Compound & Symmetry & Method & Result \\
\hline
hafnium technetium hydride Hf$_{6}$TcH & #119 & DFT-r2SCAN & cell volume (16 atoms) 300.3 Å³ \\
barium iron cobalt oxide Ba$_{2}$FeCoO$_{6}$ & #225 & DFT (LDA) & cell volume 456.6 Å³; number of atoms in the cell 40; volume per atom 11.42 Å³ \\